Computed values

With r²SCAN, we obtain for Sr2PdCu3 (space group P6/mmm) a density of 5.88 g/cm³, a cohesive energy of 3.43 eV/atom and a states at Fermi level of 0.354 per eV per atom.
Calculations on cadmium(II) iodate (Cd(IO3)2) (space group P2_1) with GGA-PBEsol yield a density of 5.44 g/cm³. Measurements on Cd(IO3)2 (phase not stated) find a density of 6.43 g/cm³ (298 K).
Calculations on LaLiCs2Sb2 (space group P-4m2) with r²SCAN yield a density of 4.34 g/cm³, an energy above competing phases of 6 meV/atom and a cohesive energy of 2.91 eV/atom.
With r²SCAN, we obtain for YFeN2 (space group P4/nmm) a density of 5.26 g/cm³, a cohesive energy of 5.42 eV/atom and a states at Fermi level of 0.346 per eV per atom.
Calculations on AuAg2TlS2 (space group C2/m) with r²SCAN+rVV10 yield a density of 8.34 g/cm³, an energy above competing phases of 43 meV/atom and a cohesive energy of 3.29 eV/atom.
With r²SCAN, we obtain for cubic magnesium dioxide a density of 3.31 g/cm³, an energy above competing phases of 121 meV/atom and a cohesive energy of 4.33 eV/atom. As measured, it has a density of 3.3 g/cm³ and a cohesive energy of 303.6 kcal/mol (single crystal, atomization enthalpy at 298.15 K).
Calculations on Cs2MgTe2O6 (space group C2) with r²SCAN+rVV10 yield a density of 4.03 g/cm³, an energy above competing phases of 76 meV/atom and a cohesive energy of 4.04 eV/atom.
With r²SCAN+D4, we obtain for PtLi2I4 (space group Cmcm) a density of 5.28 g/cm³.
With r²SCAN, we obtain for TaRhBa2O6 (space group P4/mmm) a density of 8.10 g/cm³, an energy above competing phases of 87 meV/atom and a cohesive energy of 6.12 eV/atom.
Calculations on CaMgBiAs (space group I4/mmm) with r²SCAN+rVV10 yield a density of 5.53 g/cm³, an energy above competing phases of 133 meV/atom, a cohesive energy of 3.23 eV/atom and a states at Fermi level of 0.15 per eV per atom.
Calculations on MgBaI4 (space group I4_1/a) with r²SCAN+rVV10 yield a density of 4.42 g/cm³, an energy above competing phases of 47 meV/atom and a cohesive energy of 3.25 eV/atom.
With r²SCAN+U+rVV10, we obtain for TlMoBr2Cl4 (space group C2) a density of 4.49 g/cm³ and an energy above competing phases of 12 meV/atom.
With GGA-PBE, we obtain for Ni2Ga3Sb2 (space group R-3m) a density of 6.59 g/cm³, an energy above competing phases of 84 meV/atom, a cohesive energy of 3.46 eV/atom and a states at Fermi level of 0.40 per eV per atom.
Calculations on edgarbaileyite (Hg6Si2O7) with r²SCAN yield a density of 8.90 g/cm³, an energy above competing phases of -37 meV/atom and a cohesive energy of 3.54 eV/atom. Measurements on Hg6Si2O7 (C2/m) find a density of 9.13 g/cm³ (edgarbaileyite, X-ray density).
Calculations on ScFeNa2O4 (space group R-3m) with r²SCAN+U yield a density of 3.93 g/cm³ and an energy above competing phases of 10 meV/atom.
With r²SCAN, we obtain for CsCuC2 (space group P42/mmc) a density of 3.27 g/cm³, an energy above competing phases of 265 meV/atom and a cohesive energy of 4.73 eV/atom.